Simulation summary

When Np2AcCs3O9 [P-3m1] is calculated with r2SCAN+U, the formation energy relative to the convex hull is 45 meV/atom and the ρ is 7.67 g/cm^3. We ran r2SCAN+U on MnSO4·H2O [C2/c] and found that its formation energy relative to the convex hull is 0.0 meV/atom and its ρ is 2.91 g/cm^3. Measurements on MnSO4·H2O (C2/c) find a density of 2.95 g/cm³ (szmikite). We ran r2SCAN+U on Mo2TiBa3O9 [C2] and found that its formation energy relative to the convex hull is 0.0 meV/atom and its ρ is 6.60 g/cm^3. We ran r2SCAN+U on V2CeO5 [Cmcm] and found that its formation energy relative to the convex hull is 68 meV/atom and its ρ is 5.80 g/cm^3. We ran r2SCAN on BaScO5As [C2/c] and found that its formation energy relative to the convex hull is 62 meV/atom, its atomization energy per atom is 5.62 eV per atom and its ρ is 4.75 g/cm^3. When Cd2Cl3F [C2/m] is calculated with r2SCAN+rVV10, the formation energy relative to the convex hull is 47 meV/atom, the atomization energy per atom is 2.90 eV per atom and the ρ is 4.00 g/cm^3. When KSmGeSe4 [P21] is calculated with r2SCAN+rVV10 (remark: 4f levels left out), the formation energy relative to the convex hull is 0.0 meV/atom and the ρ is 4.81 g/cm^3. In the lab, KSmGeSe4 (monoclinic) shows a density of 4.76 g/cm³ (calculated from X-ray cell). We ran r2SCAN+rVV10 on TmGdCs2S4 [P-3m1] (remark: 4f levels left out) and found that its formation energy relative to the convex hull is 3 meV/atom, its ρ is 5.26 g/cm^3 and its total magnetization excluding the 4f moments of thulium is 0.00 μB per formula unit. When Al6Cd4O12Te [I-43m] is calculated with r2SCAN, the formation energy relative to the convex hull is 0.0 meV/atom, the atomization energy per atom is 5.25 eV per atom, the ρ is 4.27 g/cm^3 and the E_form (SOC) is -2.548 eV per atom. We ran r2SCAN on IrNa3Cl6 [P21/c] and found that its formation energy relative to the convex hull is 26 meV/atom, its atomization energy per atom is 3.34 eV per atom, its ρ is 3.54 g/cm^3 and its E_form (SOC) is -1.529 eV per atom. We ran r2SCAN+rVV10 on CuTl3O2 [Pnnm] and found that its formation energy relative to the convex hull is 104 meV/atom, its atomization energy per atom is 3.36 eV per atom, its ρ is 9.16 g/cm^3 and its E_form (SOC) is -0.484 eV per atom. We ran r2SCAN+U on Ta2CrO5N [Cm] and found that its formation energy relative to the convex hull is 50 meV/atom, its ρ is 8.34 g/cm^3 and its E_form (SOC) is -2.606 eV per atom. When AcNa3S3 [R-3] is calculated with r2SCAN+rVV10, the formation energy relative to the convex hull is 49 meV/atom, the atomization energy per atom is 4.05 eV per atom, the ρ is 3.47 g/cm^3 and the E_form (SOC) is -1.700 eV per atom. We ran r2SCAN on Cu3BaLi4F12 [Im-3] and found that its formation energy relative to the convex hull is 0.0 meV/atom, its atomization energy per atom is 4.27 eV per atom and its ρ is 4.54 g/cm^3. We ran r2SCAN on Sr2P6O17 [P21] and found that its formation energy relative to the convex hull is 0.0 meV/atom, its atomization energy per atom is 5.46 eV per atom and its ρ is 3.16 g/cm^3. We ran r2SCAN+rVV10 on C11H8AuCl2N [Cc] and found that its formation energy relative to the convex hull is 229 meV/atom, its atomization energy per atom is 5.04 eV per atom, its ρ is 2.71 g/cm^3 and its E_form (SOC) is -0.056 eV per atom. When Cr3CoMg2S8 [R-3m] is calculated with r2SCAN, the formation energy relative to the convex hull is 37 meV/atom, the atomization energy per atom is 4.13 eV per atom and the ρ is 3.37 g/cm^3. When NaInSe2O8 [C2/m] is calculated with r2SCAN, the formation energy relative to the convex hull is 0.0 meV/atom, the atomization energy per atom is 3.78 eV per atom and the ρ is 4.12 g/cm^3. When Ba2YInTe5 [Cmc21] is calculated with r2SCAN+rVV10, the formation energy relative to the convex hull is 0.0 meV/atom, the atomization energy per atom is 4.23 eV per atom, the ρ is 5.68 g/cm^3 and the E_form (SOC) is -1.565 eV per atom. We ran r2SCAN on Cu4IBr2Cl [I-42m] and found that its formation energy relative to the convex hull is 50 meV/atom, its atomization energy per atom is 2.94 eV per atom, its ρ is 5.24 g/cm^3 and its E_form (SOC) is -0.338 eV per atom. When CrPdF6 [R-3] is calculated with r2SCAN+U, the formation energy relative to the convex hull is 42 meV/atom and the ρ is 4.73 g/cm^3. When C4H7AsO2S2 [Fdd2] is calculated with r2SCAN+rVV10, the formation energy relative to the convex hull is 159 meV/atom, the atomization energy per atom is 4.21 eV per atom and the ρ is 2.25 g/cm^3. We ran r2SCAN+rVV10 on C15H13Br4NO4 [P-1] and found that its formation energy relative to the convex hull is 309 meV/atom, its atomization energy per atom is 4.72 eV per atom and its ρ is 2.27 g/cm^3. When Ti2Cr3Mn3O16 [P1] is calculated with r2SCAN+U, the formation energy relative to the convex hull is 101 meV/atom and the ρ is 4.40 g/cm^3.